Calculated properties

At the WC level, CuAu (space group Pmma, orthorhombic) shows a density of states within about 0.4 eV of the Fermi level of 0.322 states/eV per atom. According to GGA-PBEsol, PbSn3Au2Sr3 (space group Cm, monoclinic) has a density of states within about 0.4 eV of the Fermi level of 0.412 states/eV per atom, a shear modulus (Hill average) of 22.08 GPa, a Young's modulus (Hill average) of 57.25 GPa, a highest zone-centre vibration of the computed cell of 160.0 cm⁻¹, an energy of mixing from Sr3Au2Sn4 and Sr3Au2Pb4 in the C2/m structure of 5.326 meV/atom and a Poisson's ratio (Hill average) of 0.296. According to r2SCAN+SOC, HfZrTa4Mo2C6 (space group Pm) (-0.75% biaxial strain in the (010) plane) has a density of states within about 0.4 eV of the Fermi level of 0.258 states/eV per atom. According to r2SCAN+rVV10, Ta2Mo2S3Te5 (space group P3m1, trigonal) (constrained to the Mo2V2S3Te5 lattice) has a density of states within about 0.4 eV of the Fermi level of 0.354 states/eV per atom, a spin polarisation near the Fermi level of -11.33 % and a largest spin moment on one atom of 0.394 μB. At the HSE level, tetragonal Pt2Si shows a density of states within about 0.4 eV of the Fermi level of 0.220 states/eV per atom. At the GGA-PBEsol level, neutral helium in an interstitial position (He_i) in Ti2Ba2O5 (space group P4/mmm, tetragonal) (36-atom supercell) shows a density of states within about 0.4 eV of the Fermi level of 0.371 states/eV per atom. At the GGA-PBEsol level, a neutral platinum vacancy (VPt) in Cu6PdPt (space group P4/mmm, tetragonal) (32-atom supercell) shows a density of states within about 0.4 eV of the Fermi level of 0.394 states/eV per atom. At the MS-PBEl level, CuCoHf2 (space group P4/mmm, tetragonal) (remark: doubtful: the cells may be in different spin or electronic states, so their differences needn't come from the stated change) shows a density of states within about 0.4 eV of the Fermi level of 0.735 states/eV per atom. According to r²SCAN, a neutral Sc vacancy (8-fold site) in Sc3HfCo4 (space group Pmmm) (32-atom cell) has a density of states within about 0.4 eV of the Fermi level of 0.594 states/eV per atom, a spin polarisation near the Fermi level of -20.04 %, a net spin moment of the cell of 5.366 μB and a largest spin moment on one atom of 1.120 μB. According to r2SCAN+SOC, GaAlPt2Ge2 (space group P-4m2, tetragonal) (remark: doubtful) has a density of states within about 0.4 eV of the Fermi level of 0.342 states/eV per atom. At the GGA-PBEsol level, a neutral lanthanum vacancy (VLa) in Al2Pd5La (space group I4/mmm, tetragonal) (32-atom supercell) shows a density of states within about 0.4 eV of the Fermi level of 0.344 states/eV per atom. According to r²SCAN, IrMoRe2Ta4 (space group Pmmm, orthorhombic) has a density of states within about 0.4 eV of the Fermi level of 0.439 states/eV per atom, a shear modulus (Hill average) of 133.7 GPa, a Young's modulus (Hill average) of 346.1 GPa, a Poisson's ratio (Hill average) of 0.295, a longitudinal speed of sound in a polycrystal of 5.101 km/s and a transverse speed of sound in a polycrystal of 2.751 km/s. At the v2-sregTM level, a gold substitutional on nickel (AuNi) in Ni2Nb (space group Fd-3m, cubic) (1-in-16 replacement) shows a density of states within about 0.4 eV of the Fermi level of 1.204 states/eV per atom, a spin polarisation near the Fermi level of 2.86 %, a net spin moment of the cell of 9.49 μB and a largest spin moment on one atom of 0.522 μB. At the HSE level, a tin substitutional on arsenic (SnAs) in Cu3AsS4 (space group P-43m, cubic) (1-in-4 replacement) shows a density of states within about 0.4 eV of the Fermi level of 0.231 states/eV per atom. According to HSE12s, Ag3CuMg4Ba4 (space group I4mm, tetragonal) has a density of states within about 0.4 eV of the Fermi level of 0.704 states/eV per atom and an energy of mixing from BaMgCu and BaMgAg in the P4/nmm structure of 2.307 meV/atom. According to BEEF-vdW, PdCu6Al7 (space group P2/m) has a density of states within about 0.4 eV of the Fermi level of 0.248 states/eV per atom. At the GGA-PBEsol level, Ti substituting for Zr in Hf3Zr3In (space group P63/m) (1 in 12) shows a density of states within about 0.4 eV of the Fermi level of 1.059 states/eV per atom. At the DFT-LDA level, TaHf7N4 (space group P3m1) (on the lattice of TaNb7N4) shows a density of states within about 0.4 eV of the Fermi level of 0.604 states/eV per atom. At the GGA-PBEsol level, MoTi2C2 (space group Cm, monoclinic) shows a density of states within about 0.4 eV of the Fermi level of 0.521 states/eV per atom and a highest zone-centre vibration of the computed cell of 701.0 cm⁻¹. At the TM level, Zr6HfN7 (space group I4/mmm, tetragonal) shows a density of states within about 0.4 eV of the Fermi level of 0.325 states/eV per atom. According to GGA-PBEsol, Sn2VTa (space group Imm2, orthorhombic) has a density of states within about 0.4 eV of the Fermi level of 0.684 states/eV per atom, a shear modulus (Hill average) of 70.93 GPa, a Young's modulus (Hill average) of 179.3 GPa, a highest zone-centre vibration of the computed cell of 279.8 cm⁻¹, an energy of mixing from VSn and TaSn in the P6/mmm structure of 22.46 meV/atom and a Poisson's ratio (Hill average) of 0.264. At the SOGGA level, AlCo3 (space group I4/mmm, tetragonal) shows a density of states within about 0.4 eV of the Fermi level of 1.181 states/eV per atom, a spin polarisation near the Fermi level of -63.83 % and a largest spin moment on one atom of 1.664 μB. According to GGA-PBEsol, a neutral oxygen vacancy (VO) in Cu3SrO4 (space group Pm-3n, cubic) (32-atom supercell) has a density of states within about 0.4 eV of the Fermi level of 0.414 states/eV per atom. According to HSE, In2PAs (space group P4/mmm, tetragonal) has a density of states within about 0.4 eV of the Fermi level of 0.445 states/eV per atom.